Calculated properties

We ran PBEsol on hcp Ni (space group P63/mmc, #194) and found that its unit cell volume is 20.81 Å³ and its number of atoms in the cell is 2.
We ran r²SCAN on MnCo2PdN (space group P4/mmm, #123) and found that its volume of the conventional unit cell is 56.90 Å³, its number of formula units Z is 1 and its volume per atom is 11.38 Å³.
When Cu2InBSe4 (space group I-4) is calculated with r²SCAN, the cell volume is 329.6 Å³ and the number of formula units Z is 2.
When NaLiZnTe2 (space group P3m1, #156) is calculated with PBEsol, the unit cell volume (5 atoms) is 127.8 Å³.
When W2N (space group R-3m) is calculated with PET-OMAD-S (machine-learned potential), the unit cell volume (hexagonal axes, 9 atoms) is 106.8 Å³.
When spinel CuCrTiS4 (space group Imma, #74) is calculated with MACE-MPA-0 (machine-learned potential), the volume of the unit cell is 497.7 Å³ and the number of atoms in the cell is 28.
We ran r²SCAN on Mg3ZrPd4 (space group P4/mmm) and found that its volume of the unit cell (Z = 1) is 131.5 Å³.
We ran r2SCAN+rVV10 on Cs2Sn2Se2S3 (space group R3, #146) and found that its unit cell volume (hexagonal axes) is 1898 Å³ and its number of formula units Z is 6.
We ran r2SCAN+U on MgCr2SiO6 (space group P-1, #2) and found that its volume of the conventional unit cell is 199.2 Å³ and its number of formula units Z is 2.
We ran PBEsol on Mo2CSi (space group P-6m2) and found that its volume of the unit cell (Z = 1) is 49.13 Å³.
When TaGe (space group P63/mmc, #194) is calculated with revPBE, the conventional cell volume (Z = 2) is 90.39 Å³.
We ran r2SCAN+rVV10 on Bi2FeTe5 (space group C2/m, #12) and found that its volume of the conventional unit cell (Z = 12) is 3137 Å³.